First-principles data

[r2SCAN+rVV10] C₄H₁₂ORe (#15): electrons per atom (filled shells, Re 5d) = 4.7, band centre from the valence band top (filled shells, Re 5d) = -3.20 eV, electrons per atom (filled shells, H 1s) = 0.7, band centre from the valence band top (filled shells, H 1s) = -5.68 eV, electrons per atom (filled shells, C 2p) = 3.6, band centre from the valence band top (filled shells, C 2p) = -3.58 eV
[r2SCAN+rVV10] C₁₂H₁₅NO₅S (#4): electrons per atom (filled shells, N 2p) = 3.9, band centre from the valence band top (filled shells, N 2p) = -5.23 eV, electrons per atom (filled shells, S 3p) = 1.4, band centre from the valence band top (filled shells, S 3p) = -6.99 eV